First-principles data

BiCrI₆ [C2] / r2SCAN+U+rVV10 / principal EFG component Vzz at the Bi site: 1.62 ×10²¹ V/m² / bismuth electric field gradient (EFG) asymmetry parameter: 0.08 / magnitude of the Bi quadrupole coupling constant: 16.6 MHz / highest zero-field quadrupole resonance frequency of the Bi nuclei: 2.76 MHz / principal EFG component Vzz at the Cr site: -0.49 ×10²¹ V/m² / chromium electric field gradient (EFG) asymmetry parameter: 0.03
AgCaGa [Pnma] / r2SCAN meta-GGA / Ag 4d electron count per atom (filled states): 9.8 / normalized first moment of the occupied Ag 4d projected density of states about EF: -5.19 eV / Ga 4s electron count per atom (filled states): 1.6 / normalized first moment of the occupied Ga 4s projected density of states about EF: -6.15 eV / Ga 4p electron count per atom (filled states): 2.9 / normalized first moment of the occupied Ga 4p projected density of states about EF: -1.92 eV
LaLi₂PuSe₄ [P2/m] / r2SCAN+rVV10 shifted to the HSE06 gap / index of refraction along b at a wavelength of 589 nm: 2.87
P₂Se₆Si [R3], positive charge carriers (holes) / r2SCAN + SOC (remark: The undoped crystal's own electrons and holes change the coefficient by 10 μV/K or more up to 10¹⁸ per cm³ at 900 K, and the second set's often at heavier doping and lower temperature too. Those values hang on the gap, and on giving electrons and holes the same relaxation time. r2SCAN usually makes a gap too narrow. HSE06 gives these bands a gap of 1.72 eV) / maximum power factor divided by relaxation time at room temperature: 25 ×10¹⁰ W/(m K² s) / maximum power factor divided by relaxation time at 600 K: 35 ×10¹⁰ W/(m K² s) / maximum power factor divided by relaxation time at 900 K: 42 ×10¹⁰ W/(m K² s)
C16H12O4Sn [P-421c] / r2SCAN+rVV10 / first-neighbor distance r(H–C): 1.08 Å / minimum C–C interatomic distance: 1.36 Å / first-neighbor distance r(C–O): 1.36 Å / first-neighbor distance r(Sn–C): 2.12 Å
CdPb₃S₃Se [R3m] / BEEF-vdW (remark: doubtful) / electron effective mass: 0.19 mₑ
higher manganese silicide Mn₄Si₇, uniaxial [001] strain of -1.6% / AM05 / mh* (harmonic average over directions): 1.796 mₑ
Sr2InNbO6 [P21/c], Sr on In's site, in the growth that favours it most / r2SCAN with HSE06 band edges (remark: further charges may be stable) / formation energy in the +1 charge state with the Fermi level at the valence band maximum: 1.73 eV / formation energy in the 0 charge state with the Fermi level at the valence band maximum: 2.03 eV / formation energy in the -1 charge state with the Fermi level at the valence band maximum: 3.09 eV